First-principles data

vdW-DF-cx gives CaHI (P4/nmm) a volume of the conventional unit cell (Z = 2) of 137.1 Å³.
PET-OMat-S (machine-learned potential) gives MgPSe2Br (C2/m) a volume of the unit cell (Z = 4) of 529.0 Å³.
DFT (PBEsol) gives Nb2FeLaO7Br (P4/mmm) a volume of the unit cell (12 atoms) of 177.3 Å³.
optB86b-vdW predicts that Pb2GeSiO8 (Cmm2) has a unit-cell volume of 275.0 Å³ and a number of formula units Z of 2.
DFT-LDA predicts that HgMg2O3 (R-3m) has a cell volume V (hexagonal axes) of 208.5 Å³ and a number of formula units Z of 3.
DFT (PBE) gives scheelite-type LuPO4 a cell volume of 257.5 Å³ and a number of atoms in the cell of 24.
DFT (PBEsol) gives ordered Ta1.5Nb0.5WAg (Pmm2) a volume of the unit cell of 135.7 Å³ and a number of atoms in the cell of 8.
HISS gives Al2Mo (Pmmn) a volume of the unit cell of 90.93 Å³ and a number of formula units Z of 2.
SevenNet-0 (machine-learned potential) gives SrCrSi4O10 (P4/ncc) a cell volume V (64 atoms) of 905.4 Å³.
r2SCAN meta-GGA predicts that PdAsSe (P21/c) has a cell volume V of 239.3 Å³, a number of formula units Z of 4 and a volume per atom of 19.94 Å³.
r2SCAN meta-GGA gives B5As4P (I-4) a conventional cell volume (20 atoms) of 265.0 Å³.
rMS-RPBEl gives Hf5Si (R32) a unit-cell volume (hexagonal axes) of 367.1 Å³ and a number of atoms in the cell of 18.